First-principles data

According to r2SCAN meta-GGA, FeCo3AlSi [P3m1] has a magnetic moment per formula unit of 6.0 μB. At the r2SCAN meta-GGA level, BaMg4SiP2 [P4/mmm] shows a magnetic moment per formula unit of 0.00 μB.